Simulation summary

Compound & Space group & System & Theory & Remark & Result \\
\hline
MoO3 & Pc & - & r2SCAN+rVV10 & - & hole density-of-states effective mass 4.0 m_e; effective valence band density of states (300 K) 2e+20 cm⁻³; energy spacing of the two uppermost valence bands 0.49 eV \\
YAgCr2O8 & I-4 & - & r2SCAN & - & ε$_{s}$ 14 \\
BaMgSi & P4/nmm, tetragonal & p-type transport & HSE06 with spin–orbit coupling & - & maximum power factor divided by relaxation time at 300 K 3.8 ×10¹⁰ W/(m K² s); maximum power factor divided by relaxation time at 600 K 9.2 ×10¹⁰ W/(m K² s); maximum power factor divided by relaxation time at 900 K 15 ×10¹⁰ W/(m K² s) \\
Sr$_{6}$PdAu$_{5}$ & Cmmm, orthorhombic & - & r2SCAN & - & DOS at the Fermi level (SOC included) 0.61 per eV per atom \\
C$_{4}$H$_{2}$Cl$_{2}$N$_{2}$S & P2$_{1}$/c, monoclinic & - & r2SCAN+rVV10 & - & formation energy per atom 0.1 eV atom⁻¹ \\
BaIrSiO$_{6}$ & P312, trigonal & - & PBEsol & doubtful & lowest zone-center optical phonon frequency (negative if imaginary) 85.02 1/cm \\
Na$_{2}$ZnF$_{4}$ & I4/mmm, tetragonal & - & G0W0+BSE & - & E$_{b}$^exc of the direct-exciton ground state 2.292 eV; spectral position of the lowest-energy bright exciton 8.344 eV; index of refraction at 589 nm (excitons included) 1.360 \\
monoclinic Sc$_{2}$O$_{3}$ & - & p-type transport & r2SCAN with spin–orbit coupling & - & 300 K Seebeck coefficient when doped to 1e+18 carriers per cubic centimeter 589 μV/K; 300 K Seebeck coefficient when doped to 1e+19 carriers per cubic centimeter 393 μV/K; 300 K Seebeck coefficient when doped to 1e+20 carriers per cubic centimeter 211 μV/K; 300 K Seebeck coefficient when doped to 1e+21 carriers per cubic centimeter 101 μV/K \\